Computed values

Task: estimate the r2SCAN with spin–orbit coupling result for electron transport in CaGa₂O₄ [Pna2₁, orthorhombic].
Answer: S (900 K, doping 1e+18 cm⁻³) -512 μV/K, S (900 K, doping 1e+19 cm⁻³) -316 μV/K and S (900 K, doping 1e+20 cm⁻³) -140 μV/K

Task: estimate the r²SCAN result for MgZnPdO₄ [Imma, orthorhombic].
Answer: mean net atomic charge of Mg from Bader analysis 1.75 e, mean net atomic charge of Zn from Bader analysis 1.34 e, mean net atomic charge of Pd from Bader analysis 1.47 e and mean net atomic charge of O from Bader analysis -1.14 e

Task: estimate the GGA-PBEsol result for ZrPtAl [P6̄2m, hexagonal] (uniaxially strained by -1% along [11̄00]).
Answer: calculated bandgap 0.00 eV

Q: What does GGA-PBEsol give for Ca₂In₄S₇O [R3m, rhombohedral]?
A: The bulk modulus B is 66 GPa.

Task: estimate the r²SCAN result for Sc₂Ru₅ZnB₂ [P4/mbm, tetragonal].
Answer: unscreened Drude plasma energy 3.99 eV, minimum unscreened ħω_p over polarizations 2.42 eV, lowest plasmon frequency 9.21 eV, negative of the ratio of the real to the imaginary part of the permittivity at 633 nm 0.22, solar-weighted absorptance of an optically thick sample 40 % and daylight transmission at 10 nm thickness 34 %

Q: What does r²SCAN give for ScRh₆P₄ [P6̄, hexagonal]?
A: The average imaginary part of the interband relative permittivity (800–2500 nm) is 27.

Task: estimate the r²SCAN result for Be₂(BO₃)F [R3̄c, rhombohedral].
Answer: mean Be on-site force constant 285 N/m, mean B on-site force constant 691 N/m, mean O on-site force constant 434 N/m and mean F on-site force constant 163 N/m

Task: estimate the r2SCAN with HSE06 band edges result for a La dopant on a Ca site (La_Ca) in CaSc₂S₄ [Pnma, orthorhombic] (growth conditions most conducive to defect formation).
Answer: formation energy at the VBM for charge state +1 -1.89 eV and formation energy at the VBM for charge state 0 0.35 eV

Q: What does r2SCAN+rVV10 give for In2Bi [P63/mmc]?
A: The ρλ along the worst axis is 13.8 ×10⁻¹⁶ Ω m².

Q: What does r2SCAN+rVV10 give for C₂₀H₃₁N₈O₁₁V₃Zn₂ [P1, triclinic]?
A: The elastic stiffness constant C24 is 3.9 GPa, the elastic stiffness constant C25 is 4.6 GPa, the elastic stiffness constant C26 is 2.7 GPa, the elastic stiffness constant C34 is -1.7 GPa, the elastic stiffness constant C35 is 3.0 GPa and the elastic stiffness constant C36 is -0.7 GPa.

Task: estimate the HSE06+D3(BJ) result for SnPtS4 [P-3m1] (+4.5% uniaxial strain along [1-100]).
Answer: calculated Eg (direct) 2.022 eV

Task: estimate the HSE06 with spin–orbit coupling result for electron transport in Ag₂GeF₆ [P2₁/c, monoclinic].
Answer: maximum PF/τ at 300 K 3.0 ×10¹⁰ W/(m K² s), maximum PF/τ at 600 K 8.3 ×10¹⁰ W/(m K² s) and maximum PF/τ at 900 K 15 ×10¹⁰ W/(m K² s)